compound	space group	case	method	remark	result
Nb3Ta2B6	Cmmm	-	DFT-r2SCAN	-	N(EF) with SOC 0.26 per eV per atom; atomisation energy per atom including spin-orbit effects 7.33 eV/atom
Co2CaGe2	I4/mmm	-	DFT-PBEsol	-	volume 15.6 A^3/atom
Ga3ZnHf2	Cmmm	-	DFT-r2SCAN	-	reflectivity at 450 nm 52 %; reflectivity at 550 nm 51 %; reflectivity at 633 nm 52 %; reflectivity at 650 nm 52 %
Y5LaAs6	C2/m	-1% biaxial strain in the (010) plane	DFT-r2SCAN	-	electronic DOS in a window of about ±0.4 eV centered on the Fermi energy 0.088 states/eV per atom; strain energy 2.798 meV per atom; average in-plane stress (tensile positive) -1.723 GPa
R3m Sb2TeSe2(0001) on P63mc CdS(0001)A	-	-	r2SCAN+rVV10 with HSE06 band edges	-	conduction band discontinuity ΔEc (positive if higher in Sb2TeSe2) -1.21 eV
InAgAuPd	Pmmm	on the lattice of PdAuCuIn	DFT (LDA)	-	electronic DOS in a window of about ±0.2 eV centered on the Fermi energy 0.387 states/eV per atom; ⟨vF⟩ 7.533 10⁵ m/s
Mo2Cr2LaSr3O12	Pm	-	r2SCAN+U	-	energy above hull (E_hull) 15 meV per atom; density ρ 6.07 g/cm^3
Ag3PS4	P-43n	-	DFT-r2SCAN	has imaginary modes	electronic dielectric constant 6.69; lattice contribution to the static dielectric constant 6.62; n 2.59; birefringence δ 0.000; normal-incidence reflectance below the band gap 0.196; αe 26.0 Å³ per formula unit
Li3FeV4O12	C2	-	r2SCAN+U	-	compression modulus 81 GPa
AuLaCaGe	F-43m	-	DFT-HSE06	-	calculated electronic band gap 0.00 eV
A15 AuV3	Pm-3n	-	DFT-PBEsol	-	heat of formation -0.09 eV/atom
Ga5Ir3Ca2	Ibam	-	DFT-r2SCAN	-	Drude plasma energy ħΩ_p 2.50 eV; Fermi velocity vF (rms) 2.96 ×10⁵ m/s; figure of merit ρ0λ 25.8 ×10⁻¹⁶ Ω m²; lowest plasma frequency ωp 2.32 eV; highest plasma frequency ωp in any direction 2.75 eV; product of resistivity and electron mean free path along the most favourable axis 21.1 ×10⁻¹⁶ Ω m²
HfDy3Tl3S8	R-3m	-	r2SCAN+rVV10	-	electron eff. mass (ab plane) 0.43 m_0; me*[001] 3.4 m_0
HfS2	R-3m	interstitial hydrogen atom	r2SCAN+rVV10 with HSE06 band edges	further charges may be stable	(+/-) CTL above the VBM 1.79 eV; (+/-) CTL below the CBM 0.03 eV
Ga4HgAs4Se	R3m	n-type carriers	r2SCAN + spin-orbit coupling	The undoped crystal's own electrons and holes change the coefficient by 10 μV/K or more up to 10¹⁸ per cm³ at 900 K, and the second set's often at heavier doping and lower temperature too. Those values hang on the gap, and on giving electrons and holes the same relaxation time. r2SCAN usually makes a gap too narrow. HSE06 gives these bands a gap of 0.90 eV	Seebeck coefficient at 300 K and a carrier concentration of 1e+18 cm⁻³ -124 μV/K; Seebeck coefficient at 300 K and a carrier concentration of 1e+19 cm⁻³ -39 μV/K
ScKGe2O6	C2/c	-	DFT-HSE06	-	calculated smallest direct band-gap energy Eg,dir 5.69 eV; calculated energy gap including spin-orbit interaction 5.62 eV